First-principles data

[DFT (r2SCAN)] Pd4InAl3 (space group R-3m): unscreened plasma energy of free electrons = 7.63 eV, least unscreened plasma energy over polarisations = 7.30 eV, lowest plasmon = 2.26 eV, width of clear window above plasmon = 0.00 eV, plasmonic quality −ε1/ε2 at 633 nm = 3.7, sunlight absorbed by an opaque piece = 27 %
[r²SCAN+rVV10 shifted to the HSE06 gap] C15H14N3O2Pd (space group P-1): refractive index at long wavelengths = 1.96, electronic permittivity = 3.86, refractive index at 589 nm = 2.13, birefringence at long wavelengths = 0.570, birefringence at 589 nm = 0.853, onset of direct absorption at 1 per μm = 2.59 eV
[r²SCAN with spin–orbit coupling] HgAu2F8 (space group P4/mcc), mobile holes (h⁺): Seebeck coefficient at 900 K (doping 1e+18 per cm³) = 850 μV/K, Seebeck coefficient at 900 K (doping 1e+19 per cm³) = 652 μV/K, Seebeck coefficient at 900 K (doping 1e+20 per cm³) = 453 μV/K, Seebeck coefficient at 900 K (doping 1e+21 per cm³) = 256 μV/K
[r²SCAN+rVV10] CaPdSb2 (space group Cmcm): interband ε2 (3 eV) = 9.4, interband ε2 (5 eV) = 8.0
[r²SCAN+rVV10] Pm-3m LiTl(110) on Im-3m Li(110): work of separation = 1.34 J/m², shortest distance across = 2.80 Å, contact potential = 0.325 eV
[hybrid DFT (HSE06)] CsWBr6 (space group R-3m): calculated band gap = 0.00 eV
[DFT (r2SCAN)] Hf4IrPd3 (space group Pm): electrons per atom (filled shells, Hf 5d) = 2.9, band centre from the Fermi level (filled shells, Hf 5d) = -2.68 eV, electrons per atom (filled shells, Ir 5d) = 7.9, band centre from the Fermi level (filled shells, Ir 5d) = -3.34 eV, electrons per atom (filled shells, Pd 4d) = 9.1, band centre from the Fermi level (filled shells, Pd 4d) = -4.10 eV
[DFT (r2SCAN)] Ti3Ni7As4 (space group C2/m): interband ε2 (3 eV) = 15, interband ε2 (5 eV) = 7.9